Calculated properties

Formula; Symmetry; Case; Theory; Remark; Result
cubic RhPtZnIn; No. 216; -; r²SCAN; -; "electrons per atom (filled shells, Rh 4d) 8.6; band centre from the Fermi level (filled shells, Rh 4d) -2.47 eV; electrons per atom (filled shells, Pt 5d) 9.2; band centre from the Fermi level (filled shells, Pt 5d) -3.81 eV; electrons per atom (filled shells, Zn 3d) 10; band centre from the Fermi level (filled shells, Zn 3d) -7.63 eV"
monoclinic NbS2Cl2(110); No. 12; Cl termination above S, from the bulk band edges; r²SCAN+rVV10; -; surface ionization energy 6.24 eV
tetragonal PdPuOTe2; No. 129; -; r²SCAN; -; states at the Fermi level 0.94 per eV per atom
orthorhombic Ca3Ni4Ge4; No. 71; -; r²SCAN; -; "interband ε2 (3 eV) 6.7; interband ε2 (5 eV) 6.3"
litharge (lead monoxide); -; Cl replacing O (Cl_O); HSE; further charges may be stable; "transition level above valence band (+1/0) 1.94 eV; transition level below conduction band (+1/0) 0.02 eV"
monoclinic CaMg3In2; No. 12; -; r²SCAN; -; states at the Fermi level 0.36 per eV per atom
cubic Rh7Sb; No. 225; -; r²SCAN; -; "mean Bader charge (Rh) -0.11 e; mean Bader charge (Sb) 0.79 e"
tetragonal ScPaV2O8; No. 82; -; r²SCAN; -; "effective density of valence states at 300 K 4.9e+19 per cm³; distance to the next valence band of its spin 0.31 eV; distance to the valence top of the other spin 2.43 eV"
NiSb2(101) [Pnnm]/GaSb(110) [F-43m] interface; -; -; r²SCAN+rVV10; -; "shortest distance across 2.43 Å; interface dipole 0.245 eV"
roquesite (copper indium sulfide); -; -2% isotropic strain within the (100) plane; r²SCAN; -; lowest optical phonon at the zone centre (negative if imaginary) 69.27 cm⁻¹
orthorhombic rubidium calcium bromide (RbCaBr3); No. 62; -; r²SCAN+rVV10; -; "electron mass (along a) 0.34 m_e; electron mass (along b) 0.37 m_e; electron mass (along c) 0.37 m_e"
LiMgH3; R-3; (11-20) surface, 9.9 Å film; HSE; -; surface ionization energy 5.98 eV